Calculated properties

When a Ni3Ru/amorphous HfO2 stack is calculated with r²SCAN (remark: a learned potential made the glass; this method failed a lab check: effective work function on HfO₂), the WF_eff is 4.300 eV.
We ran full matrix elements in PBEsol, on HSE06's bands on orthorhombic Cd3Te2S in Imm2, orthorhombic (carriers: holes) and found that its hole mobility calculated with full matrix elements is 100 cm² V⁻¹ s⁻¹.
We ran r²SCAN+rVV10 with HSE06 band edges on a vacancy on the Cd sublattice in rhombohedral CdInPS in R3m, rhombohedral and found that its E_ZPL (electron capture, initial charge -1) is 0.60 eV, its Franck–Condon relaxation energy on electron trapping by the -1 charge state is 0.61 eV, its ⟨ħω⟩ (e⁻ capture, initial q = -1) is 18 meV, its lower limit of the Huang-Rhys parameter for electron capture at q = -1 is 35.0 and its classical nonradiative multiphonon (NMP) barrier for electron capture in charge state -1 is 0.00 eV.
When tetragonal Ti2NbWN2 in P4mm, tetragonal is calculated with r²SCAN, the ρλ along the c-axis is 44.65 10⁻¹⁶ Ω m².
We ran r²SCAN+rVV10 on K2AgRhBr6 in P-3m1 and found that its potassium 3p occupation number per atom is 6.0, its K 3p-band center vs. VBM (occupied states) is -13.27 eV, its silver 4d occupation number per atom is 9.9, its Ag 4d-band center vs. VBM (occupied states) is -2.23 eV, its rhodium 4d occupation number per atom is 7.8 and its Rh 4d-band center vs. VBM (occupied states) is -2.25 eV.
We ran r²SCAN+rVV10 on rhombohedral AuSnSe2 in R-3m, rhombohedral and found that its volume is 29.0 Å³ per atom.
We ran GFN1-xTB (tight binding) on tetragonal AlIn2GaN4 in I-4, tetragonal and found that its volume is 14.7 Å³ per atom.
We ran GGA-PBEsol on the (100) surface plane of tetragonal PdPtGe in I-4m2, tetragonal (9.9 Å thick layer) and found that its vacuum work function is 4.97 eV.
We ran HSE on AgSe2O5 in C2/c and found that its calculated bandgap is 1.68 eV.
We ran PET-MAD-S 1.6 (machine-learned potential) on trigonal TiTaMoRu3 in P3m1, trigonal (remark: doubtful: the cell is unstable against strain in DFT) and found that its incompressibility is 191 GPa.
We ran r²SCAN on orthorhombic AgCu2PS4 in Pmn21, orthorhombic and found that its bulk/shear modulus ratio is 2.77, its longitudinal sound velocity v_L is 5.09 km/s, its transverse sound velocity is 2.51 km/s, its Debye velocity is 2.82 km/s, its Θ_D is 317 K and its κ_min is 0.80 W/m-K.
When orthorhombic ordered Hf0.75Zr0.25 in Pmm2, orthorhombic (fixed Sc3Zr cell) is calculated with GGA-PBEsol, the mean density of states in a window of roughly ±0.2 eV centred on E_F is 0.885 states/eV per atom, the average Fermi velocity is 3.267 10⁵ m/s, the directionally averaged bare plasma frequency is 3.877 eV and the product of resistivity and electron mean free path, averaged over directions is 14.83 10⁻¹⁶ Ω m².
We ran BLYP on rhombohedral HgGa4P4Te in R3m, rhombohedral (-1.2% biaxial strain parallel to (0001)) and found that its mean density of states in a window of roughly ±0.2 eV centred on E_F is 0.091 states/eV per atom.
When rhombohedral BiSiSe3 in R-3, rhombohedral is calculated with r²SCAN + SOC (remark: The undoped crystal's own electrons and holes change the coefficient by 10 μV/K or more up to 10¹⁸ per cm³ at 600 K and up to 10¹⁹ at 900 K, and the second set's often at heavier doping and lower temperature too. Those values hang on the gap, and on giving electrons and holes the same relaxation time. r2SCAN usually makes a gap too narrow. HSE06 gives these bands a gap of 0.72 eV), the intrinsic σ/τ along the a axis at 300 K is 3.3e-05 ×10¹⁸ per Ω m s, the intrinsic σ/τ along the a axis at 600 K is 0.017 ×10¹⁸ per Ω m s, the intrinsic σ/τ along the a axis at 900 K is 0.17 ×10¹⁸ per Ω m s, the relaxation-time-normalized electrical conductivity of the undoped crystal parallel to the c axis at 300 K is 2.4e-05 ×10¹⁸ per Ω m s, the relaxation-time-normalized electrical conductivity of the undoped crystal parallel to the c axis at 600 K is 0.011 ×10¹⁸ per Ω m s and the relaxation-time-normalized electrical conductivity of the undoped crystal parallel to the c axis at 900 K is 0.12 ×10¹⁸ per Ω m s.
When tetragonal HfCoRu2C in P4/mmm, tetragonal is calculated with r²SCAN, the magnetic ordering (Curie) temperature is 285 K, the MFA critical temperature T_c is 336 K, the Weiss constant θ is 336 K and the magnon band width is 260 meV.
When monoclinic RbUO3Br in P21/m, monoclinic is calculated with r²SCAN shifted to the HSE06 gap + SOC, the threshold energy for direct absorption of 1 per micrometer is 3.10 eV, the calculated absorption onset energy minus bandgap is 0.00 eV, the threshold energy for direct absorption of 10 per micrometer is 3.37 eV, the linear absorption coefficient (direct transitions, 589 nm) is 0.00 per μm and the ideal solar cell efficiency for a 0.5 μm thick absorber with direct absorption only is 3.3 %.